[MACE-MPA-0 (machine-learned potential)] ordered InGa₀.₅Al₀.₅Se₃ in P6̄m2, hexagonal: unit cell volume = 252.5 Å³, number of atoms in the cell = 10